Calculations on Ba2SrTe3 [Immm] with r2SCAN+rVV10 yield a Pugh's ratio B/G of 1.70, a speed of longitudinal sound waves of 3.46 km/s, a transverse sound velocity of 1.99 km/s, a Debye-averaged speed of sound of 2.21 km/s, a Debye temperature of 190 K and a minimum lattice contribution to the thermal conductivity of 0.35 W m-1 K-1.